Calculated properties

Compound; Symmetry; Case; Functional; Remark; Result
PrAgOSe; P4/nmm; -; DFT-r2SCAN; -; "n-type DOS effective mass 0.29 mₑ; Nc at 300 K 3.8e+18 per cm³; energy difference between the first and second conduction bands 1.51 eV; hole mass 0.75 mₑ; m*_DOS,h 1.9 mₑ; effective density of states in the valence band at 300 K 6.4e+19 per cm³"
TiMoN2; P6_3/mmc; tungsten at the molybdenum position, site fraction 1/8; DFT (LDA); -; mean density of states in a window of roughly ±0.4 eV centred on EF 0.418 states/eV per atom
TaAs(001) [I4_1md]/YAg(100) [Pm-3m]; -; -; r2SCAN+rVV10; -; ΔΦ (TaAs relative to YAg) 0.91 eV
Sr2Rh2Ge; Fdd2; -; DFT-r2SCAN; -; "Sr 4d projected DOS at the Fermi level (states/eV per Sr atom) 0.24; Rh 4d projected DOS at the Fermi level (states/eV per Rh atom) 0.41; Ge 4s projected DOS at the Fermi level (states/eV per Ge atom) 0.028; Ge 4p projected DOS at the Fermi level (states/eV per Ge atom) 0.49"
Cs3Pb2CuF9; C2/m; -; DFT-r2SCAN; -; formation energy per atom -2.58 eV per atom
Ir2Zn6Ga; C2/m; -; DFT-r2SCAN; -; "volume-normalised absorption cross-section of a small spherical particle in water over 400–700 nm 15 μm²/μm³; volume-normalised absorption cross-section of a small spherical particle in water over 700–1350 nm 6.2 μm²/μm³"
AgBC4N4; P-43m; ε_[001] = -1%, uniaxial; HSE06+BSE; -; "lowest direct exciton binding energy 1.853 eV; EX (lowest bright state) 4.312 eV; refractive index at λ = 589 nm from the Bethe–Salpeter equation 1.680"
VSbO5; P4/nmm; -; evGW0@r2SCAN; -; theoretical band gap 4.24 eV
MgCd3SeTe3; R3m; -; DFT-r2SCAN; -; volume per atom 33.0 Å^3/atom
Rb2K2OAt2; I4/mmm; -; DFT-r2SCAN; -; electronic band gap at the r2SCAN level without SOC 1.35 eV
H4NF; P63mc; at 3 GPa; DFT-HSE06; -; theoretical band gap 8.08 eV
Ba3Ir4Zn2; C2/m; -; DFT-r2SCAN; -; "⟨q_Bader⟩(Ba) 1.20 e; ⟨q_Bader⟩(Ir) -0.98 e; ⟨q_Bader⟩(Zn) 0.16 e"
InSiO3; P-31m; nitrogen at the oxygen position, in the growth environment that most promotes this defect; r2SCAN with HSE06 band edges; -; formation energy for EF in the middle of the band gap 2.58 eV
CrPt3Se8; C2/m; -; r2SCAN+rVV10; -; volume per atom 20.8 Å^3/atom
ScHf2In3; P4/mmm; -; DFT-r2SCAN; -; "magnitude of the Hf quadrupole coupling constant 1251 MHz; highest ν_NQR(Hf) 268 MHz"
AgAuPdSn (11-20); P3m1; film thickness 4.6 Å; r2SCAN+D3(BJ)+SOC; doubtful; mean density of states in a window of roughly ±0.2 eV centred on EF 0.375 states/eV per atom